Simulation summary

With WC, we obtain for Li3Au (space group Fm-3m) a unit cell volume (16 atoms) of 240.5 Å³.
With r2SCAN, we obtain for CsKS2 (space group #44) a unit cell volume of 311.0 Å³ and a number of formula units Z of 2.
With r2SCAN, we obtain for Sc2TeS2 (space group #70) a unit cell volume of 1957 Å³ and a number of formula units Z of 16.
Calculations on Pt2PbTe (space group #59) with r2SCAN yield a unit cell volume of 176.6 Å³ and a number of formula units Z of 2.
Calculations on InGaP2 (space group #122) with r2SCAN yield a unit cell volume of 1097 Å³, a number of atoms in the cell of 48 and a volume per atom of 22.86 Å³.
Calculations on cubic Ba2BiTaO6 (space group Fm-3m) with PBE yield a unit cell volume of 652.6 Å³ and a number of formula units Z of 4.
Calculations on Ca2PdSiC6 (space group #187) with r2SCAN yield a unit cell volume of 136.2 Å³ and a number of formula units Z of 1.
With r2SCAN, we obtain for Ta3NbCr3 (space group #187) a unit cell volume (Z = 1) of 107.7 Å³ and a volume per atom of 15.38 Å³.